Computed values

r2SCAN gives BePdO3 [R-3c] a shear modulus of 114 GPa and a Young's modulus of 293 GPa.
r2SCAN gives BaGa<sub>3</sub>Ir [Pm-3m, No. 221] a shear modulus of 44.5 GPa, a Young's modulus of 114 GPa, a Poisson ratio of 0.28, a density of 7.85 g/cm³, a hydrostatic bulk modulus of 85.3 GPa and a universal anisotropy index of 2.0.
r2SCAN gives MnN<sub>4</sub>WZn<sub>2</sub> [I-42m, No. 121] a shear modulus of 60.2 GPa, a Young's modulus of 160 GPa, a Poisson ratio of 0.33, a density of 7.14 g/cm³, a hydrostatic bulk modulus of 153 GPa and a universal anisotropy index of 0.52.
r2SCAN gives Fe5Ni4 [I4/mmm] a shear modulus of 60.5 GPa, a Young's modulus of 164 GPa, a Poisson ratio of 0.36, a density of 8.38 g/cm³, a hydrostatic bulk modulus of 191 GPa and a universal anisotropy index of 2.9.
r2SCAN predicts that MnCo2InC [P4/mmm] has a shear modulus of 79.6 GPa, a Young's modulus of 201 GPa, a Poisson ratio of 0.26, a density of 8.24 g/cm³, a hydrostatic bulk modulus of 138 GPa and a universal anisotropy index of 0.25.
r2SCAN gives Ca<sub>3</sub>Ge<sub>2</sub>In<sub>3</sub>Zn [P-62m, No. 189] a shear modulus of 33.6 GPa, a Young's modulus of 83.3 GPa, a Poisson ratio of 0.24, a density of 5.28 g/cm³, a hydrostatic bulk modulus of 53.1 GPa and a universal anisotropy index of 0.13.
r2SCAN predicts that ordered Mg<sub>0.875</sub>Cd<sub>0.125</sub>CuP [P-4m2, No. 115] has a shear modulus of 36 GPa and a Young's modulus of 95 GPa.
r2SCAN gives Cr<sub>4</sub>CuMnS<sub>8</sub> [F-43m, No. 216] a shear modulus of 34.6 GPa, a Young's modulus of 92.4 GPa, a Poisson ratio of 0.33, a density of 3.90 g/cm³, a hydrostatic bulk modulus of 92.9 GPa and a universal anisotropy index of 0.04.
r2SCAN gives Ta2Te [C2/m] a shear modulus of 56.4 GPa, a Young's modulus of 145 GPa, a Poisson ratio of 0.29, a density of 13.1 g/cm³ and a hydrostatic bulk modulus of 111 GPa.
r2SCAN predicts that IrMoSiV [F-43m, No. 216] has a shear modulus of 111 GPa, a Young's modulus of 293 GPa, a Poisson ratio of 0.32, a density of 11.3 g/cm³, a hydrostatic bulk modulus of 273 GPa and a universal anisotropy index of 0.10.
r2SCAN+rVV10 predicts that BeTe<sub>2</sub>Zn [I-42d, No. 122] has a shear modulus of 32.9 GPa, a Young's modulus of 82.7 GPa, a Poisson ratio of 0.26, a density of 5.46 g/cm³, a hydrostatic bulk modulus of 56.5 GPa and a universal anisotropy index of 0.50.
r2SCAN gives AsCu<sub>2</sub>S<sub>3</sub> [Cmc2<sub>1</sub>, No. 36] a shear modulus of 17 GPa and a Young's modulus of 47 GPa.
r2SCAN+rVV10 gives Cl<sub>4</sub>KTl<sub>3</sub> [Im-3m, No. 229] a shear modulus of 14 GPa and a Young's modulus of 36 GPa.
r2SCAN+rVV10 predicts that AgPdTe<sub>4</sub> [C2/m, No. 12] has a shear modulus of 21.7 GPa, a Young's modulus of 56.9 GPa, a Poisson ratio of 0.31, a density of 7.80 g/cm³, a hydrostatic bulk modulus of 48.7 GPa and a universal anisotropy index of 1.5.
r2SCAN+U predicts that MnGeTeO6 [P-31c] has a shear modulus of 66.7 GPa, a Young's modulus of 173 GPa, a Poisson ratio of 0.29, a density of 5.71 g/cm³, a hydrostatic bulk modulus of 128 GPa and a universal anisotropy index of 0.81.
r2SCAN gives NbPtRu<sub>2</sub> [P4/mmm, No. 123] a shear modulus of 171 GPa, a Young's modulus of 428 GPa, a Poisson ratio of 0.25, a density of 13.8 g/cm³, a hydrostatic bulk modulus of 291 GPa and a universal anisotropy index of 0.47.
r2SCAN+U+rVV10 gives MnAl(HPO<sub>4</sub>)<sub>2</sub>(OH)·6H<sub>2</sub>O [P-1, No. 2] a shear modulus of 25.5 GPa, a Young's modulus of 64.3 GPa, a Poisson ratio of 0.26, a density of 2.31 g/cm³, a hydrostatic bulk modulus of 42.5 GPa and a universal anisotropy index of 0.93. In the lab, it shows a density of 2.243 g/cm³ (sinkankasite, triclinic, calculated from X-ray cell).
r2SCAN predicts that Co<sub>6</sub>Sn<sub>23</sub>Y<sub>7</sub> [P-3m1, No. 164] has a shear modulus of 53.2 GPa, a Young's modulus of 132 GPa, a Poisson ratio of 0.24, a density of 7.69 g/cm³, a hydrostatic bulk modulus of 82.7 GPa and a universal anisotropy index of 0.02.
r2SCAN+rVV10 gives C<sub>9</sub>H<sub>11</sub>FN<sub>2</sub>O<sub>3</sub> [P-1, No. 2] a shear modulus of 6.7 GPa, a Young's modulus of 17.4 GPa, a Poisson ratio of 0.30, a density of 1.60 g/cm³, a hydrostatic bulk modulus of 12.8 GPa and a universal anisotropy index of 3.6.
r2SCAN predicts that CFePtSc<sub>2</sub> [P4/mmm, No. 123] has a shear modulus of 72.1 GPa, a Young's modulus of 184 GPa, a Poisson ratio of 0.28, a density of 7.80 g/cm³, a hydrostatic bulk modulus of 139 GPa and a universal anisotropy index of 0.78.
r2SCAN predicts that Co<sub>5</sub>Ga<sub>4</sub>Zn [P4/mmm, No. 123] has a shear modulus of 95.0 GPa, a Young's modulus of 238 GPa, a Poisson ratio of 0.25, a density of 9.07 g/cm³, a hydrostatic bulk modulus of 159 GPa and a universal anisotropy index of 0.54.
r2SCAN+rVV10 gives Sr2Ta2O7 [Cmcm] a shear modulus of 77 GPa and a Young's modulus of 195 GPa.
r2SCAN predicts that AlGeSc [Cmcm, No. 63] has a shear modulus of 62.6 GPa, a Young's modulus of 154 GPa, a Poisson ratio of 0.23, a density of 4.48 g/cm³, a hydrostatic bulk modulus of 95.8 GPa and a universal anisotropy index of 0.35.
r2SCAN+rVV10 predicts that C<sub>12</sub>H<sub>8</sub>Br<sub>2</sub>CoN<sub>4</sub> [P-1, No. 2] has a shear modulus of 4.3 GPa, a Young's modulus of 11.6 GPa, a Poisson ratio of 0.35, a density of 2.15 g/cm³, a hydrostatic bulk modulus of 10.1 GPa and a universal anisotropy index of 13.